Computed values

At the r2SCAN meta-GGA level, Pa2S5 (C2/c) shows a mean electron mass of 6.10 electron masses.

According to r2SCAN meta-GGA, rhombohedral lithium bismuth niobium oxide (LiBi$_{2}$NbO$_{6}$) (R3) has a mean electron mass of 1.34 electron masses.